First-principles data

We ran r2SCAN+rVV10 on Ba₄As (Cm) and found that its elastic constant (C11) is 28.6 GPa, its elastic constant (C12) is 7.0 GPa, its elastic constant (C13) is 4.5 GPa, its elastic constant (C22) is 47.9 GPa, its elastic constant (C23) is 6.0 GPa and its elastic constant (C33) is 30.9 GPa.

When CaY2As2 (P4/mbm) is calculated with r2SCAN, the elastic constant (C11) is 131 GPa, the elastic constant (C12) is 41.7 GPa, the elastic constant (C13) is 34.0 GPa, the elastic constant (C33) is 150 GPa, the elastic constant (C44) is 39.7 GPa and the elastic constant (C66) is 58.9 GPa.